First-principles data

Formula & Symmetry & Theory & Result & lab value \\
\hline
EuVO$_{3}$Cl & No. 14 & r2SCAN meta-GGA & energy above the ground-state hull 0.0 meV per atom; cohesive energy per atom 5.65 eV/atom; DOS(E$_{F}$) 0.83 per eV per atom; Sommerfeld parameter γ from the bare DOS at E$_{F}$ 11.70 mJ/(mol K²); calculated density 5.33 g/cm^3 & - \\
ordered IrGa$_{0.5}$Al$_{1.5}$ & No. 26 & r2SCAN meta-GGA & energy above the ground-state hull 42 meV per atom; cohesive energy per atom 5.40 eV/atom; DOS(E$_{F}$) 0.23 per eV per atom; Sommerfeld parameter γ from the bare DOS at E$_{F}$ 1.62 mJ/(mol K²); calculated density 10 g/cm^3; heat of formation with spin-orbit effects included -0.736 eV/atom & - \\
Fe$_{2}$Pd$_{8}$Si & No. 12 & r2SCAN meta-GGA & energy above the ground-state hull 76 meV per atom; cohesive energy per atom 4.50 eV/atom; DOS(E$_{F}$) 0.54 per eV per atom; Sommerfeld parameter γ from the bare DOS at E$_{F}$ 14.1 mJ/(mol K²); calculated density 10.38 g/cm^3 & - \\
filled skutterudite YFe$_{4}$P$_{12}$ & - & r2SCAN meta-GGA & energy above the ground-state hull 31 meV per atom; cohesive energy per atom 4.27 eV/atom; DOS(E$_{F}$) 0.37 per eV per atom; Sommerfeld parameter γ from the bare DOS at E$_{F}$ 15.0 mJ/(mol K²); calculated density 4.87 g/cm^3 & Sommerfeld coefficient 27 mJ/(mol K²) (filled skutterudite) \\